Simulation summary

## Pd6Ni2AgSn3 (space group C2/m, #12)
MACE-MPA-0 (machine-learned potential) results
volume: 16 Å³ per atom

## As0.43Sb0.09Se0.48 glass
r2SCAN+D3 results
remark: a learned potential made the glass
formation energy: -0.027 eV/atom

## K2GdF5 (space group Pnma, #62), temp. 300 K
r2SCAN results
frequency below which heat is carried (50%): 42 cm-1
frequency below which heat is carried (90%): 143 cm-1

## In3BP4 (space group P-4m2, #115)
GFN1-xTB (tight binding) results
lowest optical phonon at the zone centre (negative if imaginary): 35.92 cm⁻¹

## Al2C (space group P-3m1)
r2SCAN results
formation energy: -0.1 eV per atom

## Li4AlSbO6 (space group C2)
r2SCAN results
mean Bader charge (Li): 0.90 e
mean Bader charge (Al): 2.58 e
mean Bader charge (Sb): 3.02 e
mean Bader charge (O): -1.53 e

## Ba2OBr2 (space group Ibam, #72)
r2SCAN+rVV10 results
elastic constant (C11): 36.2 GPa
elastic constant (C12): 31.3 GPa
elastic constant (C13): 20.2 GPa
elastic constant (C22): 60.2 GPa
elastic constant (C23): 16.0 GPa
elastic constant (C33): 64.6 GPa

## Co(BC4N4)2·2H2O (space group C2, #5)
r2SCAN+rVV10 results
magnetisation: 0.10 T

## Pt2FeCo (space group Imm2)
r2SCAN results
density of states within about 0.2 eV of the Fermi level: 0.652 states/eV per atom
mean Fermi velocity: 4.102 10⁵ m/s
spin polarisation near the Fermi level: -55.93 %
largest spin moment on one atom: 3.174 μB

## Ca2Rh3Sb (space group R-3m, #166), same cell size and shape as Ca2Rh3As
HSE06 results
density of states within about 0.2 eV of the Fermi level: 0.382 states/eV per atom

## SrLaGa3O7 (space group Cmm2, #35)
r2SCAN results
vibrational free energy (50 K): 62 meV/atom
vibrational free energy (100 K): 60 meV/atom
vibrational free energy (200 K): 49 meV/atom
vibrational free energy (298 K): 29 meV/atom
vibrational free energy (600 K): -67 meV/atom
vibrational free energy (1000 K): -250 meV/atom

## Cu10AlPt (space group P-62m, #189)
vdW-DF-cx results
formation energy: -0.1 eV per atom